DFT results

- FeSi-type MnSi: r2SCAN meta-GGA energy release (−ΔE) on reactive uptake of N<sub>2</sub> 4.27 eV per molecule, first-step N<sub>2</sub> uptake by mass 9.0 %
- Cu3AgPO2 [P-1]: r2SCAN+rVV10 mass density 6.75 g cm⁻³, energy above the convex hull of competing phases 61 meV atom⁻¹, cohesive energy 4.36 eV/atom, electronic density of states at the Fermi level N(E<sub>F</sub>) 0.17 per eV per atom
- La3PdGa5O14 [P321]: HSE06 hybrid DFT theoretical energy band gap 3.6 eV
- rhombohedral In<sub>4</sub>Al<sub>2</sub>N<sub>3</sub>AsP<sub>2</sub> [R3]: r2SCAN meta-GGA volume 19 Å³ per atom
- dizirconium silicide on a silicon(001) substrate, with interfacial La: r2SCAN with HSE06 band edges (remark: this method failed its lab check) electron barrier height 0.37 eV, hole barrier height 0.75 eV
- Sn2AsTe [R-3m]: DFT-LDA lowest ω<sub>opt</sub>(Γ) (< 0 if imaginary) 46.95 cm-1
- triclinic Sr<sub>6</sub>Ag<sub>6</sub>Zn<sub>15</sub>Ga [P1]: OFR2 density of states within about 0.4 eV of the Fermi energy 0.455 states/eV per atom
- orthorhombic ThRu<sub>2</sub>B<sub>2</sub>(110) [Fddd]: r2SCAN meta-GGA surface energy per unit area 2.0 J m⁻²
- triclinic C<sub>20</sub>H<sub>12</sub>N<sub>4</sub>NiS<sub>8</sub> [P-1]: HSE06 hybrid DFT size of the largest magnetic moment inside any nickel atomic sphere 0.31 μ_B
- rhombohedral Ba<sub>3</sub>Gd<sub>4</sub>O<sub>9</sub> [R3]: r2SCAN meta-GGA volume 18 Å³ per atom
- tetragonal Cr<sub>8</sub>Mn [I4/mmm]: r2SCAN meta-GGA average Bader volume per Cr atom 13.1 Å³, average Bader volume per Mn atom 13.5 Å³
- Cr2NiPd6 [Fmmm]: r2SCAN meta-GGA first-neighbor distance r(Cr–Pd) 2.62 angstrom, first-neighbor distance r(Ni–Pd) 2.64 angstrom
- FePd3 [I4/mmm]: r2SCAN meta-GGA elastic tensor component C<sub>11</sub> 221 GPa, elastic tensor component C<sub>12</sub> 170 GPa, elastic tensor component C<sub>13</sub> 159 GPa, elastic tensor component C<sub>33</sub> 244 GPa, elastic tensor component C<sub>44</sub> 91.9 GPa, elastic tensor component C<sub>66</sub> 102 GPa
- rhombohedral Ag<sub>2</sub>CaSnCl<sub>6</sub> [R3]: HSE06 hybrid DFT (remark: without LO-TO splitting) highest optical phonon frequency at Γ 228 cm-1
- monoclinic Pt<sub>2</sub>Ag<sub>7</sub>Au<sub>2</sub> [C2/m]: r2SCAN meta-GGA average Bader volume per Pt atom 18.9 Å³, average Bader volume per Ag atom 17.0 Å³, average Bader volume per Au atom 18.5 Å³
- Ca3Zr2SnN6 [C2/m]: HSE06 hybrid DFT ion-clamped dielectric constant 7.10, real part of the refractive index 2.66, birefringence Δn 0.304, below-gap reflectance 0.206, electronic contribution to the polarizability 25.5 Å³ per formula unit